DFT results

compound & symmetry & functional & cell volume V [Å³] & number of formula units Z \\
\hline
Pb2Zn2SeTe3 & P3m1 & DFT-PBEsol & 271.5 & 1 \\